Computed values

Cd1 Hg1 S1 Se1 (space group R3m) | AFQMC on cohesion (with the RPA's size correction) | E_coh (AFQMC) 2.326 eV atom⁻¹ | relative correlation contribution to the cohesive energy 48 %
ZnIn2GeN4 (space group I-42m) | AFQMC on cohesion (with the RPA's size correction) | E_coh (AFQMC) 3.937 eV atom⁻¹ | relative correlation contribution to the cohesive energy 55 %